Calculated properties

compound, symmetry, method, average distance from K to its 6 nearest neighbors [Å]
KAgO2, C2/c, HSE06, 2.824